1. Ta2VCo2Cu [C2/m]: hybrid DFT (HSE06) unit cell volume (12 atoms) 158.1 Å³
2. KTlTiO₃ [Pbcm, no. 57]: DFT (r2SCAN) unit cell volume (24 atoms) 394.3 Å³
3. Ga₈TeSe₄S₃ [P3m1, no. 156]: PET-OMAD-S+D3(BJ) (machine-learned potential) unit cell volume 358.6 Å³, number of atoms in the cell 16
4. Pb8Sn2S8TeSe [Amm2]: DFT-PBEsol unit cell volume 1054 Å³, number of atoms in the cell 40